Calculated properties

Q: What does DFT (r2SCAN) give for SrH2PbO2BrCl (#8)?
A: The unit cell volume is 300.1 Å³ and the number of formula units Z is 2.

Task: estimate the SevenNet-l3i5 (machine-learned potential) result for Sn2Ge4TeSe5 (#1).
Answer: cell volume V (Z = 1) 315.6 Å³ and volume per atom 26.30 Å³